Simulation summary

Formula; Symmetry; Theory; Result
La2AgSb; #123; r²SCAN+rVV10; cell volume (4 atoms) 115.2 Å³
Zr6Ge2Al; #189; GGA-PBEsol; "cell volume V 180.4 Å³; number of formula units Z 1; volume per atom 20.04 Å³"
ZrMoSiN; R3m; r²SCAN; unit cell volume (hexagonal axes, Z = 3) 171.3 Å³
YScAl2O6; #164; GGA-PBEsol; cell volume V (10 atoms) 110.0 Å³
powellite (CaMoO4); -; LDA; "unit cell volume (Z = 4) 296.2 Å³; volume per atom 12.34 Å³"
FeNiZn2; #123; r²SCAN+rVV10; volume of the conventional unit cell (4 atoms) 47.87 Å³
TaS2; #166; PBE+D3(BJ); "unit cell volume (hexagonal axes) 337.7 Å³; number of formula units Z 6"
Ir4Pt2CoNiSi8; Cm; SevenNet-l3i5 (machine-learned potential); cell volume (Z = 2) 453.9 Å³